formula	symmetry	system	functional	δ(Np) relative to NpAl₂ [mm/s]
Na2PbNpS4	P2/m	237Np Mössbauer spectrum	r2SCAN	-2